Calculated properties

Mo1 Ni2 Pt6 [C2/m] | r2SCAN | field gradient Vzz (Mo) 2.35 ×10²¹ V/m² | quadrupole coupling size (Mo) 1.25 MHz | highest NQR line (Mo) 0.370 MHz | field gradient Vzz (Ni) -2.75 ×10²¹ V/m² | field gradient's asymmetry (Ni) 0.18
B2 Ca1 Pd8 Y1 [P6/mmm] | r2SCAN | field gradient Vzz (B) -0.62 ×10²¹ V/m² | field gradient's asymmetry (B) 0.00 | quadrupole coupling size (B) 0.610 MHz | highest NQR line (B) 0.305 MHz